Crystal	Symmetry	System	Functional	Result
BaHfSb₂O₈	C2/m, no. 12	fixed BaHfAs₂O₈ cell	HSE06+BSE	binding energy of the lowest direct exciton 1.190 eV; energy of the lowest bright exciton 3.170 eV; refractive index at 589 nm with excitons 1.945
carbon diselenide	Pa3̄, no. 205	-	HSE06+BSE	binding energy of the lowest direct exciton 1.768 eV